Computed values

Q: What does derived from the RPA on the spins' coupling (on r²SCAN+U's orbitals) give for Br<sub>2</sub>Fe<sub>2</sub>O<sub>5</sub>Sr<sub>3</sub> (I4/mmm, #139)?
A: The E<sub>FM</sub> − E<sub>AFM</sub> for the lowest antiparallel configuration (RPA) is 263 meV per magnetic atom.

Task: estimate the derived from the RPA on the spins' coupling (on r²SCAN+U's orbitals) result for FeLaO<sub>6</sub>SrTc (P4/mmm, #123).
Answer: E<sub>FM</sub> − E<sub>AFM</sub> for the lowest antiparallel configuration (RPA) 292 meV per magnetic atom